Simulation summary

AgFe2Cl8 [C2/m]
functional: r2SCAN+U+rVV10
magnetic moment: 0.00 μB per formula unit

Sr₇Ru₄O₁₉ [C2/m]
functional: r2SCAN
magnetic moment: 0.00 μB per formula unit

Y₃Ru₄Ga₄ [Immm]
functional: r2SCAN
magnetic moment: 1.6 μB per formula unit

NaNiBO₃ [P2₁3]
functional: r2SCAN+U
magnetic moment: 0.00 μB per formula unit

Mn₃ReN₄ [Cmcm]
functional: r2SCAN
magnetic moment: 0.00 μB per formula unit

La₂₃TcO₂₅(O₂)₁₁F [Pm]
functional: r2SCAN
magnetic moment: 5.00 μB per formula unit

Fe₂Co₃ [I4/mmm]
functional: PBE
magnetic moment: 10.54 μB per formula unit

BaCa₃La₆Sc₄Mg₆Ge₁₀H₆ [P4mm]
functional: r2SCAN
remark: the magnetic order is undecided
magnetic moment: 3.24 μB per formula unit

LiSbO₂ [P2₁/c]
functional: r2SCAN+rVV10
magnetic moment: 0.00 μB per formula unit

Cr₂ZrTiN₄ [Pmm2]
functional: r2SCAN
remark: doubtful; another spin order may be lower
magnetic moment: 4.34 μB per formula unit

BiInO₃ [Pnma]
functional: HSEsol
magnetic moment: 0.00 μB per formula unit

Na₃FeO₃ [P2₁/c]
functional: r2SCAN
magnetic moment: 0.00 μB per formula unit

Cu4O(AsO4)2 [Pnma]
functional: r2SCAN+U
magnetic moment: 0.00 μB per formula unit

Co3Al2Si3O12 [Ia-3d]
functional: r2SCAN+U
magnetic moment: 0.00 μB per formula unit

FeRuO₄ [Cmmm]
functional: r2SCAN+U
magnetic moment: 2.13 μB per formula unit

ScRuMoO₆ [Cmm2]
functional: r2SCAN
remark: the magnetic order is undecided
magnetic moment: 1.06 μB per formula unit

Mn₄Ni₃Ga [P4/mmm]
functional: r2SCAN
magnetic moment: 17.78 μB per formula unit

Cu2CoScO5 [Cmce]
functional: r2SCAN+U
magnetic moment: 0.00 μB per formula unit

BaCa₃TiN₄ [I4₁/a]
functional: r2SCAN
magnetic moment: 0.00 μB per formula unit

CuFeAu₂O₄ [P2/m]
functional: r2SCAN+U
remark: the magnetic order is undecided
magnetic moment: 0.00 μB per formula unit

CaZn₂BiSb [P3m1]
functional: HSE06+D3
magnetic moment: 0.00 μB per formula unit

ZrTi2Bi [Cmcm]
functional: r2SCAN
magnetic moment: 0.00 μB per formula unit

Tl2TiO3 [P21]
functional: r2SCAN
magnetic moment: 0.00 μB per formula unit

Mn3AgN [P-4m2]
functional: PBE
magnetic moment: 0.00 μB per formula unit